Simulation summary

[DFT-r2SCAN] ScTi₄N₆ (Cmcm, no. 63): highest zone-centre vibrational wavenumber excluding the longitudinal-optical (LO) shift = 750 cm⁻¹, minimum optical vibrational frequency = 90 cm⁻¹, ν(Sc) for oscillation in unison with its own images = 247 cm⁻¹